Task: estimate the r2SCAN+rVV10 result for amorphous Ge24Si16Sb15Te45 (remark: a learned potential made the glass; its conductivities tend to be high).
Answer: κ$_{min}$ (Cahill-Pohl, 300 K) 0.31 W m-1 K-1, Cahill–Pohl κ$_{min}$(T → ∞) 0.31 W m-1 K-1, longitudinal acoustic (LA) sound velocity v$_{LA}$ 2.66 km/s and transverse sound speed c$_T$ 1.47 km/s

Task: estimate the r2SCAN+rVV10 result for amorphous In67Ga17Al16 oxide (remark: a learned potential made the glass).
Answer: κ$_{min}$ (Cahill-Pohl, 300 K) 0.97 W m-1 K-1, Cahill–Pohl κ$_{min}$(T → ∞) 1.1 W m-1 K-1, longitudinal acoustic (LA) sound velocity v$_{LA}$ 5.34 km/s and transverse sound speed c$_T$ 2.71 km/s

Task: estimate the r2SCAN+rVV10 result for amorphous Si$_{0.3}$N$_{0.17}$O$_{0.1}$H$_{0.43}$ (2.040 g/cm3) (remark: a learned potential made the glass).
Answer: κ$_{min}$ (Cahill-Pohl, 300 K) 1.2 W m-1 K-1, Cahill–Pohl κ$_{min}$(T → ∞) 1.5 W m-1 K-1, longitudinal acoustic (LA) sound velocity v$_{LA}$ 5.91 km/s and transverse sound speed c$_T$ 3.29 km/s

Q: What does r2SCAN+rVV10 give for amorphous In$_{0.17}$Ge$_{0.4}$Te$_{0.43}$ (remark: a learned potential made the glass; its conductivities tend to be high)?
A: The κ$_{min}$ (Cahill-Pohl, 300 K) is 0.34 W m-1 K-1, the Cahill–Pohl κ$_{min}$(T → ∞) is 0.35 W m-1 K-1, the longitudinal acoustic (LA) sound velocity v$_{LA}$ is 2.86 km/s and the transverse sound speed c$_T$ is 1.58 km/s.

Task: estimate the r2SCAN+rVV10 result for amorphous In11Sn7S82 (remark: a learned potential made the glass; its conductivities tend to be high).
Answer: κ$_{min}$ (Cahill-Pohl, 300 K) 0.38 W m-1 K-1, Cahill–Pohl κ$_{min}$(T → ∞) 0.39 W m-1 K-1, longitudinal acoustic (LA) sound velocity v$_{LA}$ 2.93 km/s and transverse sound speed c$_T$ 1.59 km/s

Task: estimate the r2SCAN+rVV10 result for amorphous Si$_{0.59}$Al$_{0.3}$Zr$_{0.11}$O$_{1.85}$ (remark: a learned potential made the glass; the cells have voids).
Answer: κ$_{min}$ (Cahill-Pohl, 300 K) 1.0 W m-1 K-1, Cahill–Pohl κ$_{min}$(T → ∞) 1.2 W m-1 K-1, longitudinal acoustic (LA) sound velocity v$_{LA}$ 5.80 km/s and transverse sound speed c$_T$ 3.31 km/s

Q: What does r2SCAN+rVV10 give for amorphous Hf$_{0.51}$Al$_{0.2}$Y$_{0.15}$La$_{0.14}$O$_{1.755}$ (remark: a learned potential made the glass)?
A: The κ$_{min}$ (Cahill-Pohl, 300 K) is 0.92 W m-1 K-1, the Cahill–Pohl κ$_{min}$(T → ∞) is 1.0 W m-1 K-1, the longitudinal acoustic (LA) sound velocity v$_{LA}$ is 4.97 km/s and the transverse sound speed c$_T$ is 2.63 km/s.

Q: What does r2SCAN+rVV10 give for amorphous Ta$_{0.6}$Zr$_{0.4}$O$_{2.3}$ (remark: a learned potential made the glass)?
A: The κ$_{min}$ (Cahill-Pohl, 300 K) is 0.87 W m-1 K-1, the Cahill–Pohl κ$_{min}$(T → ∞) is 0.96 W m-1 K-1, the longitudinal acoustic (LA) sound velocity v$_{LA}$ is 4.75 km/s and the transverse sound speed c$_T$ is 2.48 km/s.

Q: What does r2SCAN+rVV10 give for amorphous Ge$_{0.17}$Te$_{0.45}$Se$_{0.38}$ (remark: a learned potential made the glass; its conductivities tend to be high)?
A: The κ$_{min}$ (Cahill-Pohl, 300 K) is 0.24 W m-1 K-1, the Cahill–Pohl κ$_{min}$(T → ∞) is 0.24 W m-1 K-1, the longitudinal acoustic (LA) sound velocity v$_{LA}$ is 2.12 km/s and the transverse sound speed c$_T$ is 1.16 km/s.

Task: estimate the r2SCAN+rVV10 result for amorphous Zn$_{0.49}$Sn$_{0.29}$Al$_{0.12}$Ga$_{0.1}$O$_{1.4}$ (remark: a learned potential made the glass).
Answer: κ$_{min}$ (Cahill-Pohl, 300 K) 0.99 W m-1 K-1, Cahill–Pohl κ$_{min}$(T → ∞) 1.1 W m-1 K-1, longitudinal acoustic (LA) sound velocity v$_{LA}$ 5.27 km/s and transverse sound speed c$_T$ 2.71 km/s

Task: estimate the r2SCAN+rVV10 result for amorphous In$_{0.74}$Al$_{0.13}$Hf$_{0.13}$O$_{1.565}$ (remark: a learned potential made the glass).
Answer: κ$_{min}$ (Cahill-Pohl, 300 K) 0.92 W m-1 K-1, Cahill–Pohl κ$_{min}$(T → ∞) 1.0 W m-1 K-1, longitudinal acoustic (LA) sound velocity v$_{LA}$ 5.06 km/s and transverse sound speed c$_T$ 2.56 km/s

Q: What does r2SCAN+rVV10 give for amorphous Ti$_{0.8}$Zr$_{0.2}$O$_2$ (remark: a learned potential made the glass)?
A: The κ$_{min}$ (Cahill-Pohl, 300 K) is 1.2 W m-1 K-1, the Cahill–Pohl κ$_{min}$(T → ∞) is 1.4 W m-1 K-1, the longitudinal acoustic (LA) sound velocity v$_{LA}$ is 6.39 km/s and the transverse sound speed c$_T$ is 3.36 km/s.

Task: estimate the r2SCAN+rVV10 result for amorphous As$_{0.16}$S$_{0.84}$ (remark: a learned potential made the glass; its conductivities tend to be high).
Answer: κ$_{min}$ (Cahill-Pohl, 300 K) 0.29 W m-1 K-1, Cahill–Pohl κ$_{min}$(T → ∞) 0.30 W m-1 K-1, longitudinal acoustic (LA) sound velocity v$_{LA}$ 2.34 km/s and transverse sound speed c$_T$ 1.24 km/s

Q: What does r2SCAN+rVV10 give for amorphous Ag$_{0.25}$Ge$_{0.09}$Sb$_{0.14}$Te$_{0.52}$ (remark: a learned potential made the glass; its conductivities tend to be high)?
A: The κ$_{min}$ (Cahill-Pohl, 300 K) is 0.31 W m-1 K-1, the Cahill–Pohl κ$_{min}$(T → ∞) is 0.32 W m-1 K-1, the longitudinal acoustic (LA) sound velocity v$_{LA}$ is 2.67 km/s and the transverse sound speed c$_T$ is 1.37 km/s.

Q: What does r2SCAN+rVV10 give for amorphous Si$_{0.47}$Al$_{0.25}$Zn$_{0.16}$La$_{0.12}$O$_{1.655}$ (remark: a learned potential made the glass)?
A: The κ$_{min}$ (Cahill-Pohl, 300 K) is 1.0 W m-1 K-1, the Cahill–Pohl κ$_{min}$(T → ∞) is 1.2 W m-1 K-1, the longitudinal acoustic (LA) sound velocity v$_{LA}$ is 5.59 km/s and the transverse sound speed c$_T$ is 3.07 km/s.

Task: estimate the r2SCAN+rVV10 result for amorphous Zn$_{0.65}$W$_{0.2}$Ga$_{0.15}$O$_{1.475}$ (remark: a learned potential made the glass).
Answer: κ$_{min}$ (Cahill-Pohl, 300 K) 0.78 W m-1 K-1, Cahill–Pohl κ$_{min}$(T → ∞) 0.84 W m-1 K-1, longitudinal acoustic (LA) sound velocity v$_{LA}$ 4.09 km/s and transverse sound speed c$_T$ 2.13 km/s